{"compound": "orthorhombic GaIn2Sb3", "space_group": "Imm2", "method": "SevenNet-0 (machine-learned potential)", "unit-cell volume [Å³]": 411.9, "number of atoms in the cell": 12, "volume per atom [Å³]": 34.32}
{"compound": "orthorhombic BrI3Se2Zn4", "space_group": "Pmm2", "method": "HSE06+D3", "unit cell volume [Å³]": 284.6, "number of formula units Z": 1}
{"compound": "monoclinic FeNiP4", "space_group": "Pc", "method": "r²SCAN", "cell volume (12 atoms) [Å³]": 158.3}
{"compound": "rhombohedral CdILiTe", "space_group": "R3m", "method": "r2SCAN+rVV10", "volume of the conventional unit cell (hexagonal axes) [Å³]": 405.8, "number of atoms in the cell": 12}
{"compound": "tetragonal InO4Sb", "space_group": "I-4", "method": "MACE-MPA-0 (machine-learned potential)", "remark": "doubtful: it relaxed to a cell whose proportions differ from the given one's by over 8%", "unit cell volume (12 atoms) [Å³]": 268.7}
{"compound": "orthorhombic Cu2Y", "space_group": "Imma", "method": "r²SCAN", "unit cell volume (Z = 4) [Å³]": 211.6}
{"compound": "tetragonal BaGeInPd2", "space_group": "P4/nmm", "method": "PET-OMAD-S (machine-learned potential)", "volume of the conventional unit cell [Å³]": 218.8, "number of atoms in the cell": 10}
{"compound": "pyrite-type SnO2", "space_group": "Pa-3", "method": "LDA", "conventional cell volume (12 atoms) [Å³]": 129.3}
{"compound": "orthorhombic B4NiSc", "space_group": "Pbam", "method": "r²SCAN", "cell volume V (Z = 4) [Å³]": 209.3}
{"compound": "rock-salt PbTe", "space_group": "Fm-3m", "method": "PET-MAD-S 1.6 (machine-learned potential)", "unit-cell volume [Å³]": 281.2, "number of formula units Z": 4}
{"compound": "orthorhombic AsCdP", "space_group": "I212121", "method": "r²SCAN", "unit cell volume [Å³]": 286.3, "number of formula units Z": 4, "volume per atom [Å³]": 23.86}
{"compound": "orthorhombic LaRhS3", "space_group": "Pnma", "method": "GGA-PBE", "unit cell volume [Å³]": 392.8, "number of formula units Z": 4}
{"compound": "monoclinic B3Ca4LaO10", "space_group": "Cm", "method": "r2SCANh", "volume of the unit cell [Å³]": 463.3, "number of atoms in the cell": 36}
{"compound": "orthorhombic Ge5Si2Sn", "space_group": "Amm2", "method": "HISS", "volume of the unit cell [Å³]": 369.8, "number of formula units Z": 2, "volume per atom [Å³]": 23.11}
{"compound": "orthorhombic Ge6Ti9Zr", "space_group": "Amm2", "method": "r²SCAN", "volume of the conventional unit cell [Å³]": 524.6, "number of formula units Z": 2, "volume per atom [Å³]": 16.40}
{"compound": "tetragonal As2Ni2Yb", "space_group": "I4/mmm", "method": "HSE06", "conventional cell volume (Z = 2) [Å³]": 160.2, "volume per atom [Å³]": 16.02}
{"compound": "tetragonal N4Sc4Zr", "space_group": "I4/m", "method": "GGA-PBEsol", "volume of the conventional unit cell (Z = 2) [Å³]": 227.5, "volume per atom [Å³]": 12.64}
{"compound": "cubic MnTe", "space_group": "Fm-3m", "method": "rVV10", "remark": "not the ground state", "cell volume V (Z = 4) [Å³]": 193.7, "volume per atom [Å³]": 24.22}
{"compound": "tetragonal RbSnTe2", "space_group": "I4/mcm", "method": "r²SCAN", "conventional cell volume (Z = 4) [Å³]": 602.2}
{"compound": "orthorhombic AlAsInP", "space_group": "Pmm2", "method": "GFN1-xTB (tight binding)", "unit-cell volume [Å³]": 287.1, "number of atoms in the cell": 12, "volume per atom [Å³]": 23.93}
{"compound": "triclinic Na3NiO3", "space_group": "P-1", "method": "r²SCAN", "unit cell volume [Å³]": 188.0, "number of atoms in the cell": 14, "volume per atom [Å³]": 13.43}
{"compound": "rhombohedral CaMg3O8", "space_group": "R-3", "method": "SevenNet-l3i5 (machine-learned potential)", "unit cell volume (hexagonal axes) [Å³]": 380.9, "number of formula units Z": 3}
{"compound": "tetragonal CoMn", "space_group": "P4/nmm", "method": "r²SCAN", "unit cell volume [Å³]": 49.24, "number of atoms in the cell": 4}
{"compound": "trigonal Hf2N3Nb", "space_group": "P-3m1", "method": "GGA-PBE", "unit-cell volume (6 atoms) [Å³]": 68.27}
{"compound": "orthorhombic SeTi2", "space_group": "Pnma", "method": "r²SCAN", "volume of the unit cell [Å³]": 583.9, "number of formula units Z": 12}
{"compound": "tetragonal Au2BiInSbSn", "space_group": "P-4m2", "method": "OFR2", "unit cell volume (Z = 1) [Å³]": 153.4, "volume per atom [Å³]": 25.56}
{"compound": "orthorhombic AlN7Sc4Y2", "space_group": "Imm2", "method": "GGA-PBE", "cell volume V [Å³]": 340.0, "number of formula units Z": 2}
{"compound": "cubic BiK3", "method": "PET-MAD-S 1.6 (machine-learned potential)", "conventional cell volume [Å³]": 631.9, "number of formula units Z": 4}
{"compound": "cubic BHfPt3", "space_group": "Pm-3m", "method": "HSE06", "unit cell volume (Z = 1) [Å³]": 76.00, "volume per atom [Å³]": 15.20}
{"compound": "cubic MoNi3", "space_group": "Pm-3n", "method": "PET-OMat-S (machine-learned potential)", "unit cell volume (8 atoms) [Å³]": 96.62, "volume per atom [Å³]": 12.08}
{"compound": "Cs2SnWN4", "space_group": "I-4", "method": "r2SCAN+rVV10", "cell volume V (Z = 2) [Å³]": 328.6}
{"compound": "rhombohedral La2MnSn", "space_group": "R3m", "method": "PET-OMat-S (machine-learned potential)", "remark": "not the ground state", "conventional cell volume (hexagonal axes, 12 atoms) [Å³]": 338.2}